First-principles data

Compound; Symmetry; Functional; Result
LuV2O6; No. 2; r²SCAN+U; "unit-cell volume 210.4 Å³; number of atoms in the cell 18"
Mo2Tc; No. 164; r2SCAN; "volume of the conventional unit cell 45.63 Å³; number of formula units Z 1"
Ca2Cu2AsSb; No. 38; PBEsol; "cell volume 251.7 Å³; number of formula units Z 2"
Cu3Al4; No. 166; r²SCAN+D3(BJ); "volume of the unit cell (hexagonal axes) 282.3 Å³; number of atoms in the cell 21"
RbFe2OCl5; No. 2; r²SCAN+U; "unit-cell volume 522.5 Å³; number of formula units Z 2; volume per atom 29.03 Å³"
RbBi2F7; No. 1; r2SCAN; "cell volume 178.0 Å³; number of formula units Z 1"
cadmium thiogallate (CdGa2S4); -; r2SCAN; "cell volume 319.6 Å³; number of formula units Z 2"
Cu2Ge2O5; No. 9; r2SCAN; "cell volume V 566.3 Å³; number of formula units Z 4"
Mg2CuSn; P4/mmm; PET-MAD-S 1.6 (machine-learned potential); "conventional cell volume 76.12 Å³; number of atoms in the cell 4"
Y2AlN3; R3; PBEsol; "unit cell volume (hexagonal axes, Z = 6) 534.6 Å³; volume per atom 14.85 Å³"
RbLaAu2Br6; No. 146; r2SCAN; "unit cell volume (hexagonal axes) 990.6 Å³; number of atoms in the cell 30"
Cs2RbIn6; No. 123; r2SCAN; unit cell volume (9 atoms) 399.6 Å³
Cu2ZnSiS2Se2; No. 1; PET-OMat-S (machine-learned potential); "cell volume V 159.9 Å³; number of atoms in the cell 8"
CuIn3As2Se2; No. 115; PBEsol; "unit cell volume 209.4 Å³; number of atoms in the cell 8; volume per atom 26.18 Å³"
VWGe2Si2; No. 12; HISS; "unit-cell volume 161.8 Å³; number of atoms in the cell 12"
ScAg6Si2; No. 123; r2SCAN; conventional cell volume (9 atoms) 156.4 Å³
Sn6NO; No. 148; PBEsol; volume of the conventional unit cell (hexagonal axes, 24 atoms) 507.0 Å³
In2GaAl2AsSb4; No. 5; PBEsol; "unit-cell volume 1189 Å³; number of atoms in the cell 40"
Pb3Cd3SeTe5; No. 8; PBEsol; "cell volume (Z = 2) 719.2 Å³; volume per atom 29.97 Å³"
LaNi2As2; No. 139; r²SCAN-L; unit-cell volume (Z = 2) 174.9 Å³
NbNiTe2; No. 53; r²SCAN+rVV10; "unit cell volume 364.3 Å³; number of formula units Z 4"
MgAlGaSnAs4; No. 82; N12; "unit-cell volume 394.1 Å³; number of atoms in the cell 16"
SrGe2O5; No. 55; HSE06; "conventional cell volume 369.9 Å³; number of formula units Z 4"
AlInGa6As8; No. 121; PET-MAD-S 1.6 (machine-learned potential); "cell volume 751.7 Å³; number of formula units Z 2"